In the lab, unstrained BaSi2 (orthorhombic BaSi2 type, Pnma) shows a band gap of 1.3 eV (300 K, indirect). r2SCAN gives orthorhombic barium disilicide (under biaxial strain of +2.4% in the (100) plane) a calculated bandgap of 1.01 eV.
HSE06 predicts that triclinic Ac2FePuO8 (No. 2) has a calculated bandgap of 2.11 eV.
HSE06 gives Rb2PbP2S6 (R-3m) a calculated bandgap of 1.17 eV.
M08-SO gives Sr2Bi2O7 (Imma) a calculated bandgap of 4.05 eV.
HSE06 predicts that rhombohedral Rb4La3BiS8 (No. 166) has a calculated bandgap of 3.31 eV.
PBEsol gives monoclinic Ca2SiSe4 (No. 11) (using the Ca2SiS4 cell parameters) a calculated bandgap of 1.03 eV.
HSE06 gives BiCu2F8 (I422) a calculated bandgap of 0.00 eV.
HSE03 predicts that tetragonal LuCu4 (No. 87) has a calculated bandgap of 0.00 eV.
HSE06 predicts that monoclinic Y2ZnTiO6 (No. 14) has a calculated bandgap of 4.82 eV.
When bulk VO2 (P21/c) is measured, the band gap is 0.6 eV. HSE06 predicts that the (110) surface of VO2 (Cmcm) (14.0 Å film) has a calculated bandgap of 1.46 eV.
AM05 predicts that LuScNb2O8 (Cm) (on the lattice of LuAlNb2O8) has a calculated bandgap of 3.27 eV.
GW (G0W0@PBEsol) predicts that tetragonal CsNaS (No. 129) has a calculated bandgap of 4.13 eV.